Crystal, Symmetry, Theory, ρλ product along the least favorable axis [×10⁻¹⁶ Ω m²]
ZrTi3V8, Cm, DFT-r2SCAN, 35.0
Bi3Rh9Si2Y3, P-62m, DFT-r2SCAN, 88.1
YAuIn2, Cmcm, DFT-r2SCAN, 26.1
In2Si2Sr3, Immm, DFT-r2SCAN, 352